DFT results

triclinic SrGeO3 (space group P-1), O_{i} center by r²SCAN with HSE06 band edges → transition level above valence band (+1/0) 1.17 eV, transition level below conduction band (+1/0) 4.08 eV, transition level above valence band (0/-2) 2.64 eV, transition level below conduction band (0/-2) 2.61 eV